Computed values

r2SCAN gives Fe1 Ti2 V3 [R-3m] a modulus of rigidity of 62.5 GPa, a modulus of elasticity of 167 GPa, a Poisson's coefficient ν of 0.34, a density of 6.00 g/cm3 and a K of 170 GPa.

r2SCAN predicts that Eu5 Rh2 [C2/c] has a modulus of rigidity of 15.8 GPa, a modulus of elasticity of 41.3 GPa, a Poisson's coefficient ν of 0.30, a density of 7.78 g/cm3, a K of 34.8 GPa and an A_U of 0.31.

r2SCAN gives MgGe2O5 [P-1] a modulus of rigidity of 91.2 GPa, a modulus of elasticity of 229 GPa, a Poisson's coefficient ν of 0.26, a density of 5.11 g/cm3, a K of 145 GPa and an A_U of 0.70.

r2SCAN gives C7 Ta8 Zr3 [P-3m1] a modulus of rigidity of 159 GPa and a modulus of elasticity of 396 GPa.